DFT results

r²SCAN run on Ca4N2S (Cmcm) finished: average on-site IFC (Ca) = 115 N/m, average on-site IFC (N) = 107 N/m, average on-site IFC (S) = 92 N/m
r²SCAN+rVV10 run on Ca5MnSe6 (C2/m) finished: average on-site IFC (Ca) = 84 N/m, average on-site IFC (Mn) = 37 N/m, average on-site IFC (Se) = 88 N/m
r²SCAN run on TaNi3 (Pmmn) finished: average on-site IFC (Ta) = 210 N/m, average on-site IFC (Ni) = 155 N/m
r²SCAN run on Sr2YPtO6 (P21/c) finished: average on-site IFC (Sr) = 85 N/m, average on-site IFC (Y) = 234 N/m, average on-site IFC (Pt) = 738 N/m, average on-site IFC (O) = 170 N/m
r²SCAN+U run on ScIn2CrO6 (R3) finished: average on-site IFC (Sc) = 247 N/m, average on-site IFC (In) = 259 N/m, average on-site IFC (Cr) = 341 N/m, average on-site IFC (O) = 198 N/m
r²SCAN run on Ag2BiAlS4 (Pmn21) finished: average on-site IFC (Ag) = 42 N/m, average on-site IFC (Bi) = 114 N/m, average on-site IFC (Al) = 197 N/m, average on-site IFC (S) = 122 N/m
r²SCAN+U+rVV10 run on γ-FeO(OH) (Cmc21) finished: average on-site IFC (Fe) = 255 N/m, average on-site IFC (O) = 275 N/m, average on-site IFC (H) = 212 N/m
r²SCAN run on BiGa2RuO8 (Cmmm) finished: average on-site IFC (Bi) = 421 N/m, average on-site IFC (Ga) = 218 N/m, average on-site IFC (Ru) = 619 N/m, average on-site IFC (O) = 222 N/m
r²SCAN+U run on spinel ZnCo2O4 finished: average on-site IFC (Zn) = 189 N/m, average on-site IFC (Co) = 523 N/m, average on-site IFC (O) = 298 N/m
r²SCAN+U run on MnTaMoO6 (P42nm) finished: average on-site IFC (Mn) = 148 N/m, average on-site IFC (Ta) = 417 N/m, average on-site IFC (Mo) = 459 N/m, average on-site IFC (O) = 211 N/m
r²SCAN+U run on T′-La4Ni3O8 finished: average on-site IFC (La) = 180 N/m, average on-site IFC (Ni) = 174 N/m, average on-site IFC (O) = 132 N/m
r²SCAN run on Hf2TiC3 (P-3m1) finished: average on-site IFC (Hf) = 318 N/m, average on-site IFC (Ti) = 227 N/m, average on-site IFC (C) = 233 N/m
r²SCAN run on ZrFe4P2 (P42/mnm) finished: average on-site IFC (Zr) = 124 N/m, average on-site IFC (Fe) = 164 N/m, average on-site IFC (P) = 197 N/m
r²SCAN run on K2AlF5·H2O (Cmcm) finished: average on-site IFC (K) = 42 N/m, average on-site IFC (Al) = 402 N/m, average on-site IFC (O) = 561 N/m, average on-site IFC (H) = 281 N/m, average on-site IFC (F) = 131 N/m
r²SCAN run on CsReO4 (Pnma) finished: average on-site IFC (Cs) = 30 N/m, average on-site IFC (Re) = 1276 N/m, average on-site IFC (O) = 303 N/m
r²SCAN run on Cs3P6N11 (P4132) finished: average on-site IFC (Cs) = 44 N/m, average on-site IFC (P) = 774 N/m, average on-site IFC (N) = 446 N/m
r²SCAN run on La3SbO7 (Cmcm) finished: average on-site IFC (La) = 191 N/m, average on-site IFC (Sb) = 548 N/m, average on-site IFC (O) = 162 N/m
r²SCAN run on Zn5In2S8 (I-4m2) finished: average on-site IFC (Zn) = 106 N/m, average on-site IFC (In) = 169 N/m, average on-site IFC (S) = 144 N/m
r²SCAN run on K2Se2O7 (C2/c) finished: average on-site IFC (K) = 36 N/m, average on-site IFC (Se) = 929 N/m, average on-site IFC (O) = 266 N/m
r²SCAN run on KOH·H2O (P21/c) finished: average on-site IFC (K) = 40 N/m, average on-site IFC (O) = 384 N/m, average on-site IFC (H) = 226 N/m
r²SCAN run on LaPtSi2 (Cmcm) finished: average on-site IFC (La) = 117 N/m, average on-site IFC (Pt) = 193 N/m, average on-site IFC (Si) = 131 N/m
r²SCAN run on Th2N2S (P-3m1) finished: average on-site IFC (Th) = 257 N/m, average on-site IFC (N) = 170 N/m, average on-site IFC (S) = 89 N/m
r²SCAN run on RbCuO2 (Cmcm) finished: average on-site IFC (Rb) = 41 N/m, average on-site IFC (Cu) = 454 N/m, average on-site IFC (O) = 214 N/m
r²SCAN run on FeAl2B2 (P4/mbm) finished: average on-site IFC (Fe) = 210 N/m, average on-site IFC (Al) = 173 N/m, average on-site IFC (B) = 232 N/m
r²SCAN+rVV10 run on Rb6O2Se (P31m) finished: average on-site IFC (Rb) = 41 N/m, average on-site IFC (O) = 54 N/m, average on-site IFC (Se) = 44 N/m
r²SCAN+rVV10 run on PtGeSeS2 (C2/m) finished: average on-site IFC (Pt) = 238 N/m, average on-site IFC (Ge) = 239 N/m, average on-site IFC (Se) = 182 N/m, average on-site IFC (S) = 167 N/m
r²SCAN run on ordered Mg0.5Zn0.5S (Pmn21) finished: average on-site IFC (Mg) = 119 N/m, average on-site IFC (Zn) = 103 N/m, average on-site IFC (S) = 140 N/m
r²SCAN+U run on MnScO3 (P21/c) finished: average on-site IFC (Mn) = 330 N/m, average on-site IFC (Sc) = 222 N/m, average on-site IFC (O) = 194 N/m
r²SCAN+rVV10 run on Cs2HgO2 (I4/mmm) finished: average on-site IFC (Cs) = 37 N/m, average on-site IFC (Hg) = 257 N/m, average on-site IFC (O) = 136 N/m
r²SCAN+rVV10 run on MgPSe2S (C2/m) finished: average on-site IFC (Mg) = 75 N/m, average on-site IFC (P) = 337 N/m, average on-site IFC (Se) = 130 N/m, average on-site IFC (S) = 150 N/m
r²SCAN+U run on BaCoP2O7 (P-1) finished: average on-site IFC (Ba) = 92 N/m, average on-site IFC (Co) = 177 N/m, average on-site IFC (P) = 1014 N/m, average on-site IFC (O) = 350 N/m